First-principles data

crystal	space group	functional	remark	result
orthorhombic FrLiMgTeSe	C2221	r²SCAN+SOC	-	conventional cell volume 640.7 Å³; number of atoms in the cell 20; volume per atom 32.03 Å³
rhombohedral Ta8CoNi3Al12	R-3m	EAM (force field)	doubtful: it relaxed to a cell whose proportions differ from the given one's by over 8%	conventional cell volume (hexagonal axes) 1150 Å³; number of formula units Z 3
orthorhombic Cs4Mg2SnSi	Amm2	BEEF-vdW	-	conventional cell volume 759.6 Å³; number of atoms in the cell 16; volume per atom 47.48 Å³
tetragonal W2RuNi	I4/mmm	DFT (r2SCAN)	-	conventional cell volume (Z = 2) 111.2 Å³; volume per atom 13.91 Å³
Zr2Sb2H	C2/m	r²SCAN+rVV10	-	conventional cell volume (20 atoms) 383.4 Å³; volume per atom 19.17 Å³
half-Heusler HoPdBi	-	PBEsol+U	-	conventional cell volume (12 atoms) 301.8 Å³
NaC2O2	Immm	hybrid DFT (HSE06)	-	conventional cell volume (Z = 4) 260.4 Å³
trigonal Sn3SSe2	P-3m1	SCAN	-	conventional cell volume 156.9 Å³; number of formula units Z 1
orthorhombic NH4InSeS	I212121	r²SCAN+rVV10	-	conventional cell volume (32 atoms) 514.9 Å³
cubic Fe2TiSi	Fm-3m	DFT (r2SCAN)	-	conventional cell volume 179.8 Å³; number of formula units Z 4
tetragonal LaPdCuSi2	I-4m2	DFT (r2SCAN)	-	conventional cell volume (Z = 2) 177.3 Å³; volume per atom 17.73 Å³
cubic BaPdSi	P213	r²SCAN+rVV10	-	conventional cell volume 296.9 Å³; number of atoms in the cell 12; volume per atom 24.74 Å³
monoclinic BaSnSb2	P21/m	r²SCAN+rVV10	-	conventional cell volume 274.8 Å³; number of formula units Z 2
monoclinic Hf2CoRhBi2	Pm	DFT (r2SCAN)	-	conventional cell volume 493.2 Å³; number of formula units Z 4
monoclinic Cs2CuPSe4	C2	r²SCAN+rVV10	-	conventional cell volume 503.8 Å³; number of atoms in the cell 16; volume per atom 31.49 Å³
hexagonal Li5Ni	P-62m	hybrid DFT (HSE06)	-	conventional cell volume 93.37 Å³; number of atoms in the cell 6; volume per atom 15.56 Å³
rhombohedral TiNb3Ru8Al4	R-3m	DFT (PBEsol)	-	conventional cell volume (hexagonal axes) 680.8 Å³; number of atoms in the cell 48; volume per atom 14.18 Å³
cubic Y2GaAg	Fm-3m	WC	-	conventional cell volume (Z = 4) 363.5 Å³; volume per atom 22.72 Å³
monoclinic ZrTiSe6	Pm	HSE06+D3(BJ)	-	conventional cell volume 170.0 Å³; number of formula units Z 1; volume per atom 21.25 Å³
monoclinic arsenic sulfoiodide	P21/c	HSE06+D3	-	conventional cell volume 323.3 Å³; number of formula units Z 4; volume per atom 26.94 Å³
orthorhombic xenon	Fmmm	HSE06+D3	-	conventional cell volume 631.9 Å³; number of atoms in the cell 8
orthorhombic FeMnB2	Pmc21	SevenNet-0 (machine-learned potential)	-	conventional cell volume (Z = 2) 65.49 Å³
orthorhombic lead hafnate	Amm2	MACE-MPA-0 (machine-learned potential)	-	conventional cell volume 146.2 Å³; number of formula units Z 2; volume per atom 14.62 Å³
SnMgO2	P4mm	DFT (LDA)	-	conventional cell volume 66.53 Å³; number of formula units Z 1; volume per atom 16.63 Å³
Pb2HgTe3	P-3m1	PET-OMAD-S (machine-learned potential)	-	conventional cell volume (Z = 1) 187.0 Å³
wurtzite boron phosphide	-	DFT (r2SCAN)	-	conventional cell volume (4 atoms) 46.72 Å³
rhombohedral ordered Cd0.6Zn0.4Te	R3m	DFT (r2SCAN)	-	conventional cell volume (hexagonal axes) 975.7 Å³; number of atoms in the cell 30
Li2HgSiS3Se	Cm	DFT (PBEsol)	-	conventional cell volume 336.3 Å³; number of formula units Z 2; volume per atom 21.02 Å³
Rb2Mg2BiSb	P4mm	r²SCAN+rVV10	-	conventional cell volume 205.7 Å³; number of formula units Z 1; volume per atom 34.29 Å³
MoWGe4	F222	DFT (PBEsol)	-	conventional cell volume 358.6 Å³; number of formula units Z 4
trigonal W2MoTe4Se2	P3m1	r²SCAN+rVV10	-	conventional cell volume 221.6 Å³; number of atoms in the cell 9; volume per atom 24.62 Å³
trigonal LaAcO2Te	P3m1	r²SCAN+rVV10	-	conventional cell volume 117.9 Å³; number of atoms in the cell 5